Computed values

formula  symmetry  functional  remark  electro-optic coefficient r13 [pm/V]  electro-optic coefficient r33 [pm/V]  electro-optic coefficient r23 [pm/V]  electro-optic coefficient r51 [pm/V]  electro-optic coefficient r42 [pm/V]
GaZn2O2N  Cmc2_1  DFT (r2SCAN)  signs depend on the cell's orientation  1.18  -1.16  1.08  0.78  0.76